DFT results

monoclinic SmSBr in P2₁/c by r2SCAN+rVV10 (remark: 4f moments left out) -> net magnetic moment 0.00 μB/formula unit
(AsBr3)2(As4O4S2) in C2 by r2SCAN+D4 -> net magnetic moment 0.00 μB/formula unit
monoclinic NbNaTeS in P2₁/m by r2SCAN -> net magnetic moment 0.00 μB/formula unit
LiSrIn2 in P4/mmm by r2SCAN+rVV10 -> net magnetic moment 0.00 μB/formula unit
Mg5Rh2Pt4Tl in P4/mmm by PBEsol -> net magnetic moment 0.00 μB/formula unit
orthorhombic MnCs₂O₄ in Pnma by r2SCAN+U (remark: the magnetic order is undecided) -> net magnetic moment 1.00 μB/formula unit
triclinic CuSb₆O₁₆S₂ in P1̄ by r2SCAN+rVV10 -> net magnetic moment 0.00 μB/formula unit
tetragonal GaAl₂EuSi in I4mm by r2SCAN (remark: another spin order may be lower) -> net magnetic moment 7.20 μB/formula unit
cubic Cu₂TlPSe₃ in P2₁3 by r2SCAN+rVV10 -> net magnetic moment 0.00 μB/formula unit
LiNbWO6 in P-421m by r2SCAN -> net magnetic moment 0.00 μB/formula unit
hexagonal InSc₃ in P6₃/mmc by revTPSS -> net magnetic moment 1.39 μB/formula unit
tetragonal Co₄FeCr₃ in I4/mmm by PBEsol (remark: doubtful) -> net magnetic moment 0.00 μB/formula unit
Zr2VTe6 in C2/m by LDA (remark: other calculations of this phase find no net moment) -> net magnetic moment 1.49 μB/formula unit
orthorhombic MnCaBa₂P₃ in Cmce by PBE -> net magnetic moment 0.00 μB/formula unit
monoclinic ReTl₂Cl₂Br₄ in C2/m by PBEsol+SOC (remark: not the ground state) -> net magnetic moment 2.89 μB/formula unit
monoclinic Sc₂MnRb₃Se₆ in C2/m by r2SCAN+rVV10 -> net magnetic moment 0.00 μB/formula unit
monoclinic Ti₂MgO₅ in C2/c by r2SCAN+U -> net magnetic moment 0.00 μB/formula unit
cubic CuNi₃Mn₄Sb₄ in P4̄3m by r2SCAN -> net magnetic moment 17.05 μB/formula unit
hexagonal VCo₂Se₃ in P6₃/mmc by r2SCAN (remark: the magnetic order is undecided) -> net magnetic moment 0.00 μB/formula unit
Mg5Ga6O14 in P-1 by HSEsol -> net magnetic moment 0.00 μB/formula unit
YPt2Al in P63/mmc by r2SCAN -> net magnetic moment 0.00 μB/formula unit
cubic Cr₂P in Fm3̄m by MGGAC (remark: another spin order may be lower) -> net magnetic moment 5.78 μB/formula unit
rock salt SnTe by r2SCAN+rVV10 -> net magnetic moment 0.00 μB/formula unit
cubic Zn₃Zr in Fm3̄m by r2SCAN -> net magnetic moment 0.00 μB/formula unit
cubic Sc₂MgO₄ in Fd3̄m by r2SCAN -> net magnetic moment 0.00 μB/formula unit
monoclinic Mn₃LiO₆ in P2/m by r2SCAN+U -> net magnetic moment 10.0 μB/formula unit
rhombohedral Cd₂Hg₂MgTe₅ in R3m by r2SCAN+rVV10 -> net magnetic moment 0.00 μB/formula unit
rhombohedral Sn₂Tl₂Se₃ in R3̄m by PBE -> net magnetic moment 0.00 μB/formula unit
monoclinic Y₂GeO₅ in C2/c by r2SCAN -> net magnetic moment 0.00 μB/formula unit
orthorhombic Pd₄GeSb in Pnma by r2SCAN -> net magnetic moment 0.00 μB/formula unit
AgAuF4 in I4/mcm by rev-vdW-DF2 -> net magnetic moment 0.00 μB/formula unit
cubic Ag₂CuCo in Fm3̄m by PBEsol (remark: another spin order may be lower) -> net magnetic moment 1.53 μB/formula unit